Calculations on O vacancy in Bi5Nb3O15 (space group Pnc2) (site 4c at 0.48 0.25 0.36) with r2SCAN+rVV10 with HSE06 band edges (remark: further charges may be stable; The perfect crystal gains by a distortion that a defect or a carrier set off in another calculation, so it is probably unstable at 0 K, and these numbers are for the undistorted form) yield a transition level above valence band (+2/+1) of 2.54 eV and a transition level below conduction band (+2/+1) of 0.01 eV. Calculations on Li on Zn's site in Mg2ZnO3 (space group Cmc21) with DD-RSH-CAM (remark: further charges may be stable) yield a transition level above valence band (0/-1) of 2.56 eV and a transition level below conduction band (0/-1) of 3.73 eV. Calculations on zinc on the silicon site in 3C-SiC (space group F4̄3m) with DD-RSH-CAM yield a transition level above valence band (+1/0) of 0.54 eV, a transition level below conduction band (+1/0) of 1.92 eV, a transition level above valence band (0/-1) of 1.02 eV, a transition level below conduction band (0/-1) of 1.44 eV, a transition level above valence band (-1/-2) of 1.57 eV and a transition level below conduction band (-1/-2) of 0.88 eV. With DD-RSH-CAM, we obtain for chlorine on the oxygen site in AlGeO₃ (space group P3̄1m) (remark: further charges may be stable) a transition level above valence band (+1/-1) of 4.92 eV and a transition level below conduction band (+1/-1) of 1.94 eV. With r2SCAN with HSE06 band edges, we obtain for vanadium on the iridium site in IrF₃ (space group R3̄c) (remark: further charges may be stable) a transition level above valence band (0/-1) of 2.47 eV. With DFT-HSE06, we obtain for titanium on the tantalum site in Ba₅Ta₄O₁₅ (space group P3̄m1) (Wyckoff position 2d (1/3, 2/3, 0.9)) a transition level above valence band (-1/-2) of 3.82 eV and a transition level below conduction band (-1/-2) of 0.71 eV. Calculations on niobium on the silver site in AgNb₃O₈ (space group Ibam) with DFT-HSE06 yield a transition level above valence band (+4/+3) of 2.17 eV and a transition level below conduction band (+4/+3) of 0.87 eV. Calculations on a missing hydrogen atom in rock-salt KH with DFT-HSE06 yield a transition level above valence band (+1/0) of 2.87 eV, a transition level below conduction band (+1/0) of 1.63 eV, a transition level above valence band (0/-1) of 4.31 eV and a transition level below conduction band (0/-1) of 0.19 eV. With DFT-HSE06, we obtain for germanium on the arsenic site in Ti₂Ir₂BiAs (space group Pm) (1a position with (x, y, z) = (0.99, 0, 0.51)) a transition level above valence band (0/-1) of 0.01 eV and a transition level below conduction band (0/-1) of 1.23 eV. Calculations on nitrogen on the silicon site in cubic Mg₂Si with DD-RSH-CAM yield a transition level above valence band (+1/0) of 0.43 eV and a transition level below conduction band (+1/0) of 0.11 eV. With DFT-HSE06, we obtain for magnesium on the sodium site in NaPr(SeO₄)₂ (space group P1̄) (remark: 4f levels left out) a transition level above valence band (+1/-1) of 3.54 eV and a transition level below conduction band (+1/-1) of 2.24 eV. With r2SCAN with HSE06 band edges, we obtain for silicon on the aluminum site in GaAlO₃ (space group R32) a transition level above valence band (+1/0) of 5.99 eV and a transition level below conduction band (+1/0) of 0.03 eV.